Task: estimate the derived from AMSET without the carriers' screening of phonons (r2SCAN's bands fitted to HSE06's, with spin-orbit coupling), and from the phonons' Boltzmann equation (r2SCAN+rVV10) result for rhombohedral BiGeTe3 (#148) (temperature: 300).
Answer: p-type zT_max at 600 K with κ_lat extrapolated from 300 K 0.73

Task: estimate the derived from AMSET without the carriers' screening of phonons (r2SCAN's bands fitted to HSE06's, with spin-orbit coupling), and from the phonons' Boltzmann equation (r2SCAN+rVV10) result for BaCaCd2Sn2P4 (R3m) (temperature: 300).
Answer: p-type zT_max at 600 K with κ_lat extrapolated from 300 K 0.53